{"compound": "intermetallic Au2Zn2Al", "space_group": "Cmc21", "method": "r²SCAN", "imaginary part of the interband dielectric function at 3 eV": 15, "imaginary part of the interband dielectric function at 5 eV": 4.1}
{"compound": "intermetallic Ca2IrCuAl4", "space_group": "Amm2", "method": "r²SCAN", "imaginary part of the interband dielectric function at 3 eV": 12, "imaginary part of the interband dielectric function at 5 eV": 5.1}